Simulation summary

According to r2SCAN+rVV10, RbSb3Se5 in P21/c, No. 14 has an effective mass of electrons of 0.56 mₑ.
According to BEEF-vdW, La3Y2GaO9 in P3m1 has an effective mass of electrons of 0.92 mₑ.
At the r2SCAN level, Ba2Y2Ge4O13 in C2/c, No. 15 shows an effective mass of electrons of 0.45 mₑ.
According to r2SCAN, CsAgF3 in I4/mcm, No. 140 has an effective mass of electrons of 0.70 mₑ.
At the HLE16 level, Cu2ZnSiS2Se2 in Fmm2, No. 42 (at 4 gigapascals) shows an effective mass of electrons of 0.28 mₑ.
According to HLE16, NaCd2InSe2S2 in Fmm2 has an effective mass of electrons of 0.30 mₑ.
At the r2SCAN level, Sr2(AsO4)Br in Pbcm, No. 57 shows an effective mass of electrons of 0.43 mₑ.
At the PBEsol level, BaCaBiF in P4/nmm, No. 129 shows an effective mass of electrons of 0.72 mₑ.
According to r2SCAN+rVV10, RbAg2NbCl8 in P-1, No. 2 has an effective mass of electrons of 1.50 mₑ.
According to r2SCAN+rVV10, RbKAgAs in P21/m, No. 11 has an effective mass of electrons of 0.41 mₑ.
At the r2SCAN level, NaAgGeF6 in P-31c, No. 163 shows an effective mass of electrons of 0.57 mₑ.
At the r2SCAN level, BaSbO3 in R-3, No. 148 shows an effective mass of electrons of 0.29 mₑ.
According to r2SCAN, Li2CaGeSe4 in I-42m, No. 121 has an effective mass of electrons of 0.40 mₑ.
According to PBEsol, Ga6PAs5 in C2, No. 5 has an effective mass of electrons of 0.04 mₑ.
According to r2SCAN+U+rVV10, WOCl3 in P42/mnm has an effective mass of electrons of 1.50 mₑ.
According to LDA, CsYIn2Br6 in R3 (remark: doubtful: it relaxed to a cell whose proportions differ from the given one's by over 8%) has an effective mass of electrons of 0.90 mₑ.
According to HSE06+D3, β-GaS in P63/mmc, No. 194 (uniaxial strain ∥ [11-20]: +1.5%, transverse dimensions constant) has an effective mass of electrons of 0.49 mₑ.
According to r2SCAN, PaCmO4 in R-3m, No. 166 has an effective mass of electrons of 4.20 mₑ.
At the r2SCAN level, NbIrCuIn in F-43m, No. 216 shows an effective mass of electrons of 1.20 mₑ.
At the r2SCAN level, PdPtTeO6 in P-31c, No. 163 shows an effective mass of electrons of 1.50 mₑ.
At the r2SCAN level, YBiMg2O6 in R3, No. 146 shows an effective mass of electrons of 0.60 mₑ.
At the mBJ level, ZnCN2 in I-42d, No. 122 shows an effective mass of electrons of 0.86 mₑ.
At the r2SCAN+U level, Mg2Cr2O7 in P-1 shows an effective mass of electrons of 4.80 mₑ.
At the rSCAN level, ordered Ba0.8Sr0.2O in I4/m, No. 87 (remark: doubtful) shows an effective mass of electrons of 0.51 mₑ.